Ru2PtNiAl4 in R-3m, No. 166; r2SCAN+rVV10; unit cell volume (hexagonal axes, 24 atoms): 310.9 Å³
Hf4Ni3Au in Pm, No. 6; SevenNet-l3i5 (machine-learned potential); cell volume V: 138.5 Å³; number of formula units Z: 1
NaCl-type CeTe; PBE; unit cell volume (Z = 4): 259.2 Å³
SrIr2 in Fd-3m, No. 227; MACE-MPA-0 (machine-learned potential); cell volume (Z = 8): 465.0 Å³
Ag2CdSnS3Se in Cm, No. 8; r2SCAN; volume of the conventional unit cell (16 atoms): 405.5 Å³
Cs3RbSn4Bi4 in Cm, No. 8; r2SCAN; conventional cell volume: 1041 Å³; number of formula units Z: 2
rutile GeO2 in P42/mnm, No. 136; MACE-MPA-0 (machine-learned potential); unit cell volume: 58.37 Å³; number of formula units Z: 2; volume per atom: 9.728 Å³
LuPdGe in P-62m, No. 189; r2SCAN; unit cell volume: 164.7 Å³; number of atoms in the cell: 9